Simulation summary

Compound & Space group & Method & Remark & Result \\
\hline
Bi$_{2}$GeTe$_{4}$ (0001) [R-3m]/Te (10-10) [P3$_{1}$21] interface & - & r2SCAN+rVV10 & - & work of separation 0.24 J/m²; shortest distance across 3.51 Å \\
PdTe$_{2}$ & Pnma, orthorhombic & r2SCAN+rVV10 & - & nearest neighbours (Pd–Te) 2.68 Å \\
Mn$_{3}$Cs$_{2}$Se$_{4}$ & Ibam, orthorhombic & r2SCAN+rVV10 & - & mean on site force constant (Cs) 29 N/m; mean on site force constant (Mn) 107 N/m; mean on site force constant (Se) 99 N/m \\
VCaAsO$_{6}$ & P312, trigonal & r2SCAN & - & calculated smallest direct gap 2.108 eV \\
Sn (100) [I4$_{1}$/amd]/ScAlN$_{2}$ (100) [Pmc2$_{1}$] [wurtzite (11-20)] interface & - & r2SCAN+rVV10 & this method failed a lab check: work of separation & work of separation 1.14 J/m² \\
NpKF$_{6}$ & P-31c, trigonal & r2SCAN+U & - & calculated least direct gap 2.11 eV; calculated band gap with spin-orbit coupling 1.76 eV \\
Ti8CrBi2 & Immm & r2SCAN & - & states at Fermi level with spin-orbit coupling 0.66 per eV per atom \\
ordered GeMgS$_{0.5}$Te$_{1.5}$ & P4/mmm, tetragonal & SevenNet-0 (machine-learned potential) & - & formation energy -0.50 eV per atom \\
CdCu$_{2}$GeSe$_{3}$S & Cm, monoclinic & r2SCAN & - & mean phonon frequency (Cu) 115 cm-1; mean phonon frequency (Cd) 96 cm-1; mean phonon frequency (Ge) 193 cm-1; mean phonon frequency (Se) 156 cm-1; mean phonon frequency (S) 264 cm-1 \\
CuY$_{2}$Ge & Amm2, orthorhombic & r2SCAN & - & volume 22.6 Å³ per atom \\
Al$_{3}$GaBN$_{5}$ & R3m, rhombohedral & HSE06+BSE & - & binding energy of the lowest direct exciton 0.399 eV; energy of the lowest bright exciton 4.029 eV; refractive index at 589 nm with excitons 2.181 \\
Ti$_{3}$FeLa$_{2}$Sr$_{2}$SiN$_{7}$ & P2$_{1}$/m, monoclinic & r2SCAN & - & formation energy -1.46 eV per atom \\